Compound, Symmetry, Case, Theory, Remark, Result
trigonal MgZn2F6, P-31m, at a pressure of 16 GPa, HSE06+BSE, -, lowest direct exciton binding energy 1.573 eV; excitation energy of the lowest-lying bright excitonic state 6.700 eV; index of refraction n at a wavelength of 589 nm accounting for electron-hole attraction 1.533
hexagonal PrTbH2I4, P-6m2, -, r2SCAN+rVV10, -, E(VB) − E(VB−1) 0.31 eV
BaYCuTe3, Cmcm, Zr on Y's site, r2SCAN+rVV10 with HSE06 band edges, further charges may be stable, zero-phonon line for hole capture in charge state 0 0.81 eV; Franck–Condon shift for hole capture at charge 0 0.18 eV; emission maximum assuming radiative hole capture by a center of charge 0 0.64 eV; photoluminescence linewidth at 300 K for recombination of a valence-band hole with the defect in charge state 0 0.22 eV
orthorhombic Hf2AsPS2, Imm2, -, r²SCAN, -, unscreened Drude ħω_p 1.74 eV; lowest principal unscreened plasma frequency 0.77 eV; energy of the lowest plasmon mode 20.67 eV; total solar absorptance of an opaque surface 59 %; width of the energy range where the principal components of Re ε differ in sign 0.33 eV